DFT results

PBEsol+DMFT predicts that LiMgPdSn-type TiFeCoSn has an electronic heat capacity coefficient γ of 37.112 mJ/(mol K²).

PBEsol+DMFT gives RuCo2CuAl4 [R-3m] an electronic heat capacity coefficient γ of 21.272 mJ/(mol K²).